Q: What does r2SCAN+rVV10 give for Sr2AgAuSb2 [P-6m2]?
A: The nearest-neighbour Ag–Sb distance is 2.73 Å, the nearest-neighbour Au–Sb distance is 2.73 Å and the nearest-neighbour Sr–Au distance is 3.47 Å.

Q: What does hybrid DFT (HSE06) give for the fluorine-hydrogen pair (F_i–H_i) in alpha-quartz silicon(IV) oxide (remark: F_i can rearrange into a lower defect)?
A: The binding energy of the complex (> 0 is attractive) for EF at midgap is 2.32 eV, the binding energy of the complex (> 0 is attractive) for EF at the CBM is -0.49 eV and the binding energy of the complex (> 0 is attractive) for neutral pair from neutral constituents is 5.84 eV.

Q: What does r2SCAN+U give for a random solid solution of Ir0.75V0.25O2 [P42/mnm, tetragonal]?
A: The V/N is 10.4 Å³ per atom.

Task: estimate the r2SCAN+rVV10 result for tetragonal MnSn4Te5 [I4, tetragonal].
Answer: heat of formation -0.31 eV per atom

Task: estimate the r2SCAN+rVV10 result for the orthorhombic Y3TaO7(010)/pyroxene-type BiGaO3(001) interface.
Answer: interface separation energy 1.20 J/m2, shortest interatomic distance across the interface 1.85 Å and interfacial dipole -0.642 eV

Task: estimate the mBEEF result for hexagonal Zn3CdS4 [P63mc, hexagonal] (remark: doubtful: it includes the strain energy of another functional's geometry).
Answer: formation energy referenced to the P63mc phases of CdS and ZnS 12.75 meV atom⁻¹

Task: estimate the hybrid DFT (HSE06) result for the tetragonal YCuOTe(102) surface [P4/nmm, tetragonal] (CuO termination above Te, from the bulk band edges).
Answer: surface ionization potential 4.57 eV

Q: What does r2SCAN+rVV10 give for P-6m2 TaN(10-11) on R-3m NaErS2(10-14)?
A: The shortest interatomic distance across the interface is 2.48 Å and the interfacial dipole is 1.19 eV.

Task: estimate the DFT (r2SCAN) result for tetragonal Nb2VZn [P4/mmm, tetragonal].
Answer: Nb 4d PDOS at EF (states/eV/Nb atom) 0.89, V 3d PDOS at EF (states/eV/V atom) 0.96 and Zn 3d PDOS at EF (states/eV/Zn atom) 0.019

Task: estimate the DFT (r2SCAN) result for orthorhombic Sc2Co2Zn [Immm, orthorhombic].
Answer: bulk modulus B 110 GPa

Task: estimate the DFT (r2SCAN) result for rhombohedral Ti3MoC3N [R3m, rhombohedral].
Answer: lattice parameter a 3.043 Å, unit-cell parameter c 29.91 Å, crystallographic density Dx 6.013 g/cm^3, mean distance to the closest neighbouring atom 2.144 Å, minimum distance from C to its nearest neighbors 2.122 Å and d_max from C to its first coordination shell 2.170 Å

Task: estimate the DFT (r2SCAN) result for tetragonal CoAuAl2 [P4/mmm, tetragonal].
Answer: ρλ product along the least favorable axis 35.3 ×10⁻¹⁶ Ω m²